formula & symmetry & method & result \\
\hline
PtCo$_{5}$ & #65 & SevenNet-0 (machine-learned potential) & volume 11.7 Å3/atom \\
Ta$_{3}$ScCa$_{4}$N$_{8}$ & #166 & DFT (r2SCAN) & DOS at the Fermi level (SOC included) 0.19 per eV per atom; binding energy per atom relative to free atoms (SOC included) 6.13 eV/atom \\